ordered MnRh2Sn0.5Ge0.5 (space group R-3m) by r²SCAN, from the Fermi surface → directionally averaged Drude plasma energy 4.43 eV
intermetallic Y5Pt4 (space group P41212) by r²SCAN, from the Fermi surface → directionally averaged Drude plasma energy 1.63 eV
La5B2N6 (space group C2/m) by r²SCAN+rVV10, from the Fermi surface → directionally averaged Drude plasma energy 1.94 eV
zirconium tantalum telluride (ZrTaTe6) (space group P-1) by r²SCAN+rVV10, from the Fermi surface → directionally averaged Drude plasma energy 4.24 eV
K2NiH5 (space group P4/mmm) by r²SCAN+rVV10, from the Fermi surface → directionally averaged Drude plasma energy 2.79 eV
scandium manganese antimonide (ScMnSb) (space group P-62m) by r²SCAN, from the Fermi surface → directionally averaged Drude plasma energy 1.67 eV
intermetallic Ti2Ga (space group P63/mmc) by r²SCAN, from the Fermi surface → directionally averaged Drude plasma energy 3.27 eV
strontium mercury cadmium telluride (Sr3Hg6Cd5Te2) (space group R-3m) by r²SCAN+rVV10, from the Fermi surface → directionally averaged Drude plasma energy 4.33 eV